According to r²SCAN, SrAgAu (C2/m) has a dNN(Ag–Ag) of 2.78 Å, a closest Ag–Au contact distance of 2.79 Å and a closest Sr–Au contact distance of 3.25 Å.
According to r2SCAN+rVV10, C20H10F2N2O2 (P-1) has a closest C–H contact distance of 1.08 Å, a closest C–N contact distance of 1.16 Å, a closest C–F contact distance of 1.34 Å, a closest C–O contact distance of 1.36 Å and a dNN(C–C) of 1.37 Å.
At the r²SCAN level, ZrNi4Au (F-43m) shows a dNN(Ni–Ni) of 2.39 Å, a closest Ni–Au contact distance of 2.81 Å and a closest Zr–Ni contact distance of 2.81 Å.
According to r2SCAN+rVV10, Ba6RhS2I3 (C2/m) has a closest Ba–Rh contact distance of 2.99 Å, a closest Ba–S contact distance of 3.14 Å and a closest Ba–I contact distance of 3.58 Å.
According to r²SCAN, MgAl2SnO6 (R3) has a closest Al–O contact distance of 1.86 Å, a closest Sn–O contact distance of 2.02 Å and a closest Mg–O contact distance of 2.03 Å.
At the r²SCAN level, Sr2Zn3As2O2 (I4/mmm) shows a closest Zn–O contact distance of 2.04 Å, a closest Zn–As contact distance of 2.55 Å and a closest Sr–O contact distance of 2.60 Å.
At the r2SCAN+rVV10 level, Ag2Sn2Te3 (P21/c) shows a closest Ag–Te contact distance of 2.77 Å and a closest Sn–Te contact distance of 3.02 Å.
According to r2SCAN+rVV10, Na2Pa2USe6 (C2/m) has a closest Pa–Se contact distance of 2.88 Å, a closest U–Se contact distance of 2.93 Å and a closest Na–Se contact distance of 2.98 Å.
At the r²SCAN level, Tb(HCO2)3 (terbium(III) formate) (R3m) shows a closest H–C contact distance of 1.10 Å, a closest C–O contact distance of 1.25 Å and a closest Tb–O contact distance of 2.37 Å.
According to r²SCAN, AgBOF2 (P21/c) has a closest B–F contact distance of 1.42 Å, a closest B–O contact distance of 1.43 Å, a closest Ag–O contact distance of 2.29 Å and a closest Ag–F contact distance of 2.43 Å.
At the r²SCAN level, ZrVCu2Ge4 (P4mm) shows a closest Cu–Ge contact distance of 2.45 Å, a dNN(Ge–Ge) of 2.61 Å, a closest V–Ge contact distance of 2.67 Å and a closest Zr–Ge contact distance of 2.75 Å.
At the r²SCAN level, zavaritskite (bismuth oxide fluoride) shows a closest Bi–O contact distance of 2.27 Å and a closest Bi–F contact distance of 2.77 Å.
According to r²SCAN, CuAmOSe (P4/nmm) has a closest Am–O contact distance of 2.32 Å and a closest Cu–Se contact distance of 2.49 Å.
According to r2SCAN+rVV10, RbPbBeBr5 (C2/c) has a closest Be–Br contact distance of 2.19 Å, a closest Pb–Br contact distance of 2.88 Å and a closest Rb–Br contact distance of 3.25 Å.
According to r²SCAN, Hf3Ti3GaSb2 (P-62m) has a closest Ti–Ga contact distance of 2.58 Å, a closest Ti–Sb contact distance of 2.83 Å and a closest Hf–Ga contact distance of 2.86 Å.
At the r2SCAN+rVV10 level, Zn2Sn2SbAs3 (C2) shows a closest Zn–As contact distance of 2.45 Å, a closest Zn–Sb contact distance of 2.61 Å and a closest Sn–As contact distance of 2.62 Å.